First-principles data

Calculations on Y2Cu2O2TeSe (space group P4mm) with HSE06 + SOC yield a undoped Seebeck coefficient (c, 900 K) of -932 μV/K.